1. Ac2IrO6 (P21/c): r²SCAN unsigned on-site spin magnetic moment (Ir, w/ SOC) 1.06 Bohr magnetons, unsigned on-site spin magnetic moment (O, w/ SOC) 0.17 Bohr magnetons
2. Na3OsO4(OH)2 (P21/m): r²SCAN unsigned on-site spin magnetic moment (Os, w/ SOC) 0.35 Bohr magnetons
3. V2Fe2Au (P4/mbm): r²SCAN unsigned on-site spin magnetic moment (V, w/ SOC) 1.53 Bohr magnetons, unsigned on-site spin magnetic moment (Fe, w/ SOC) 2.29 Bohr magnetons, net spin moment with SOC 0.84 μB per formula unit
4. K3PbPu3Se8 (R-3m): r2SCAN+rVV10 unsigned on-site spin magnetic moment (Pu, w/ SOC) 4.21 Bohr magnetons, net spin moment with SOC 12.58 μB per formula unit
5. Cs4NpO5 (I4): r2SCAN+U unsigned on-site spin magnetic moment (Np, w/ SOC) 0.92 Bohr magnetons
6. LaCm3O4Cl4 (Amm2): r²SCAN Cm spin moment magnitude (with SOC) 6.19 Bohr magnetons
7. MnRh6Sn (P4/mmm): r²SCAN unsigned on-site spin magnetic moment (Mn, w/ SOC) 3.63 Bohr magnetons
8. Tl2Mn(SeO4)2·6H2O (P21/c): r2SCAN+U unsigned on-site spin magnetic moment (Mn, w/ SOC) 4.27 Bohr magnetons, net spin moment with SOC 5.00 μB per formula unit
9. RbLiReBr6 (P-31c): r2SCAN+rVV10 unsigned on-site spin magnetic moment (Re, w/ SOC) 1.92 Bohr magnetons
10. ScNpTiO6 (P42nm): r²SCAN unsigned on-site spin magnetic moment (Np, w/ SOC) 1.69 Bohr magnetons, net spin moment with SOC 1.89 μB per formula unit
11. Na2ScPaTe4 (P2/m): r2SCAN+rVV10 unsigned on-site spin magnetic moment (Sc, w/ SOC) 0.22 Bohr magnetons, unsigned on-site spin magnetic moment (Pa, w/ SOC) 1.20 Bohr magnetons
12. VFePt3 (C2/c): r²SCAN unsigned on-site spin magnetic moment (V, w/ SOC) 1.33 Bohr magnetons, unsigned on-site spin magnetic moment (Fe, w/ SOC) 3.28 Bohr magnetons, unsigned on-site spin magnetic moment (Pt, w/ SOC) 0.20 Bohr magnetons, net spin moment with SOC 2.28 μB per formula unit
13. AcCoPH (P4/nmm): r²SCAN unsigned on-site spin magnetic moment (Co, w/ SOC) 0.77 Bohr magnetons, net spin moment with SOC 0.70 μB per formula unit
14. Zr2Co2Au (P4/mbm): r²SCAN unsigned on-site spin magnetic moment (Co, w/ SOC) 1.25 Bohr magnetons
15. AmHf(BO3)2 (R-3c): r²SCAN unsigned on-site spin magnetic moment (Am, w/ SOC) 6.16 Bohr magnetons, net spin moment with SOC 6.87 μB per formula unit
16. Y5UN6 (C2/m): r²SCAN unsigned on-site spin magnetic moment (U, w/ SOC) 0.79 Bohr magnetons, net spin moment with SOC 0.90 μB per formula unit